Compound	Symmetry	Theory	Remark	Result
marcasite-type FeSe2	Pnnm	r2SCAN with HSE06 band edges	-	p-type Fermi-level pinning energy relative to the valence band maximum -0.07 eV; n-type doping limit below the CBM 0.32 eV
tetragonal WSrO4	No. 125	r2SCAN with HSE06 band edges	-	p-type Fermi-level pinning energy relative to the valence band maximum 1.12 eV
BaGeSi3O9	P-6c2	r2SCAN with HSE06 band edges	only lower bounds	p-type Fermi-level pinning energy relative to the valence band maximum 0.77 eV; n-type doping limit below the CBM 1.01 eV
BiMgVO5	P21/c	r2SCAN with HSE06 band edges	only lower bounds	p-type Fermi-level pinning energy relative to the valence band maximum 1.17 eV; n-type doping limit below the CBM 0.41 eV
CuInHfS4	Imma	r2SCAN with HSE06 band edges	-	p-type Fermi-level pinning energy relative to the valence band maximum 0.70 eV; n-type doping limit below the CBM -0.16 eV
MgSnSb2	I-42d	r2SCAN+rVV10 with HSE06 band edges	-	p-type Fermi-level pinning energy relative to the valence band maximum 0.14 eV; n-type doping limit below the CBM 0.01 eV
monoclinic NaCaSiO4H	No. 4	r2SCAN with HSE06 band edges	only lower bounds	p-type Fermi-level pinning energy relative to the valence band maximum 1.64 eV; n-type doping limit below the CBM 2.81 eV
cubic ZnCd7Te8	No. 216	r2SCAN+rVV10 with HSE06 band edges	-	p-type Fermi-level pinning energy relative to the valence band maximum -0.24 eV; n-type doping limit below the CBM -0.16 eV
Y3ScO6	Ia-3	r2SCAN with HSE06 band edges	only lower bounds	p-type Fermi-level pinning energy relative to the valence band maximum 0.71 eV; n-type doping limit below the CBM -0.12 eV